{"formula": "Zn2CuTi3", "sg": "P4mm", "xc": "PET-OMat-S (machine-learned potential)", "remark": "without LO-TO splitting", "highest Γ-point phonon frequency [cm⁻¹]": 250}